DFT results

[hybrid DFT (HSE06)] triclinic C30H35N3O4 in No. 1: calculated minimum direct band gap = 4.42 eV, calculated band gap in the presence of spin-orbit coupling = 4.39 eV
[DFT (r2SCAN)] orthorhombic HgPbSn2Te4 in No. 74, Imma atomic arrangement with 62% mixed pairs: formation energy from the elements = -0.26 eV per atom
[DFT (r2SCAN)] NiPd2As2 in Ibam: ρλ figure of merit along the worst transport axis = 22.3 ×10⁻¹⁶ Ω m²
[DFT (r2SCAN)] monoclinic CsErO7P2 in No. 14: mean vibrational wavenumber of the Cs sublattice = 57 cm⁻¹, mean vibrational wavenumber of the Er sublattice = 141 cm⁻¹, mean vibrational wavenumber of the P sublattice = 647 cm⁻¹, mean vibrational wavenumber of the O sublattice = 504 cm⁻¹